ordered MgSe₀.₂₅Te₀.₇₅ (Cm, monoclinic) was studied in PET-OMAD-S (machine-learned potential), where its volume of the unit cell (16 atoms) equals 502.2 Å³.
Within r²SCAN, Sm2SCl4 (C2/c) is found to have a cell volume V of 683.8 Å³ and a number of formula units Z of 4.
MgTiO2F2 (Cmmm) was studied in r²SCAN, where its cell volume (12 atoms) equals 128.6 Å³.
Au2ZnSiS4 (Pc) was studied in r²SCAN, where its conventional cell volume (Z = 2) equals 355.4 Å³ and its volume per atom equals 22.21 Å³.